| Crystal | Symmetry | Theory | Result |
|---|---|---|---|
| orthorhombic Ti$_{3}$GeC | Cmcm, #63 | r²SCAN | average Bader volume of Ti 10.8 Å³; average Bader volume of Ge 23.4 Å³; average Bader volume of C 13.6 Å³ |
| Na3BiMg2O6 | C2/m | r²SCAN | average Bader volume of Na 7.8 Å³; average Bader volume of Bi 12.5 Å³; average Bader volume of Mg 4.7 Å³; average Bader volume of O 15.4 Å³ |
| monoclinic SnF$_{4}$ | P2$_{1}$/c, #14 | r2SCAN+rVV10 | average Bader volume of Sn 9.5 Å³; average Bader volume of F 14.4 Å³ |
| monoclinic AuAgF$_{4}$ | C2/c, #15 | r2SCAN+rVV10 | average Bader volume of Ag 17.9 Å³; average Bader volume of Au 16.1 Å³; average Bader volume of F 11.8 Å³ |
| monoclinic Np$_{2}$RbCs$_{3}$Te$_{6}$ | C2/m, #12 | r2SCAN+rVV10 | average Bader volume of Cs 42.0 Å³; average Bader volume of Rb 29.0 Å³; average Bader volume of Np 23.1 Å³; average Bader volume of Te 51.8 Å³ |
| C11H14N2O5 | P-1 | r2SCAN+rVV10 | average Bader volume of C 8.3 Å³; average Bader volume of H 5.8 Å³; average Bader volume of O 15.4 Å³; average Bader volume of N 9.2 Å³ |
| monoclinic Fr$_{2}$SiSe$_{4}$ | C2/m, #12 | r2SCAN+rVV10 | average Bader volume of Fr 44.0 Å³; average Bader volume of Si 8.4 Å³; average Bader volume of Se 38.6 Å³ |
| Zr3Pd2Pt | P21/m | r²SCAN | average Bader volume of Zr 14.3 Å³; average Bader volume of Pd 22.8 Å³; average Bader volume of Pt 25.8 Å³ |